diamond (111) terminated with 2/3 F and 1/3 H under −3% strain by VASP (PBE) -> energy of grafting 0.750 eV per site